PET-MAD-S 1.6 (machine-learned potential) run on SrCdSi in P-6m2 finished: formation enthalpy = -0.4 eV per atom
HSE run on monoclinic NaAg(NO2)2 (silver sodium nitrite) in Cm finished: calculated band gap = 3.5 eV
r²SCAN+rVV10 run on HgSO4 in Cmcm finished: formation enthalpy = -1.2 eV per atom; vs experiment: HgSO4 (orthorhombic, Pmn21): formation enthalpy = -704.2 kJ/mol (298 K)
r²SCAN+rVV10 run on tetragonal Hf2Ti2Cu in I4/mmm finished: calculated band gap = 0.0 eV